Simulation summary

compound; space group; system; functional; remark; defect formation energy at mid-gap [eV]
tetragonal TbBi₂O₄Br; P4/mmm; Sn_Bi, in the growth that favours it most; r2SCAN with HSE06 band edges; -; 1.23
chalcopyrite BeSiAs2; I-42d; Be vacancy, in the growth that favours it most; r2SCAN with HSE06 band edges; -; 1.61
orthorhombic KNaTe; Pnma; Sr_K, in the growth that favours it most; r2SCAN+rVV10 with HSE06 band edges; further charges may be stable; -0.48
tetragonal SiS₂; -; Hᵢ, in the growth that favours it most; r2SCAN with HSE06 band edges; -; 1.67
pyrite-type MgSe₂; Pa3̄; F_Se, in the growth that favours it most; r2SCAN with HSE06 band edges; further charges may be stable; 1.56
cubic ordered In₀.₇₅Al₀.₂₅As; P4̄3m; In_Al, in the growth that favours it most; r2SCAN+rVV10 with HSE06 band edges; -; -0.04
rhombohedral ordered Cd₀.₈Zn₀.₂Se; R3m; Li_Zn, in the growth that favours it most; r2SCAN+rVV10 with HSE06 band edges; further charges may be stable; 0.03
monoclinic AsS₂; P2₁; O_S, site 2a at 0.32 0.51 0.44, in the growth that favours it most; r2SCAN+rVV10 with HSE06 band edges; further charges may be stable; 0.33
α-BeI₂; Ibam; Ga_Be, in equilibrium with the phases into which the crystal would decompose; r2SCAN+rVV10 with HSE06 band edges; -; 1.46
orthorhombic Cs₂Te₂; Pbam; N_Te, in the growth that favours it most; r2SCAN+rVV10 with HSE06 band edges; -; 3.97
monoclinic AgCdInSe₃; Cm; V_Ag, in the growth that favours it most; r2SCAN+rVV10 with HSE06 band edges; further charges may be stable; 0.46
orthorhombic CaB₄S₇; Pmn2₁; Be_B, site 4b at 0.25 0.17 0.39, in the growth that favours it most; r2SCAN with HSE06 band edges; further charges may be stable; -0.03
tetragonal Ag₂ZnSnS₄; I4̄2m; V_Sn, in the growth that favours it most; r2SCAN with HSE06 band edges; further charges may be stable; 2.47
orthorhombic Bi₂O₂(SeO₄); Ccce; Biᵢ, in equilibrium with the phases into which the crystal would decompose; r2SCAN with HSE06 band edges; -; 4.33
GaS; R-3m; Ga vacancy, in the growth that favours it most; r2SCAN+rVV10 with HSE06 band edges; further charges may be stable; 1.39
Ag2ZnSiS4; Pc; Ag vacancy, site 2a at 0 0.15 0, in the growth that favours it most; r2SCAN with HSE06 band edges; -; -0.03
rhombohedral Ca₄NiO₆; R3̄c; Nd_Ca, site 18e at 0.37 0 0.25, in equilibrium with the phases into which the crystal would decompose; r2SCAN with HSE06 band edges; further charges may be stable; 0.09
triclinic SrSbS₂F; P1̄; Sn_Sb, site 2i at 0.27 0.6 0.63, in the growth that favours it most; r2SCAN+rVV10 with HSE06 band edges; -; 0.69
stephanite (Ag₅SbS₄); -; V_S, site 4a at 0 0.03 0.65, in the growth that favours it most; r2SCAN with HSE06 band edges; "further charges may be stable; From another starting structure this defect rearranged the whole cell, so a lower form exists, its energies are upper limits, and its levels may be wrong"; 0.93
monoclinic C₁₂H₁₆CaK₂N₁₂O₁₆; C2/m; V_N, site 4g at 0 0.15 0, in equilibrium with the phases into which the crystal would decompose; r2SCAN+rVV10 with HSE06 band edges; further charges may be stable; 1.95
CsCdAsSe3; P21/c; Se vacancy, site 4e at 0.21 0.11 0.47, in the growth that favours it most; r2SCAN+rVV10 with HSE06 band edges; further charges may be stable; 1.36
monoclinic GeAsSe; C2/m; Cl_Se, in the growth that favours it most; r2SCAN+rVV10 with HSE06 band edges; further charges may be stable; 1.12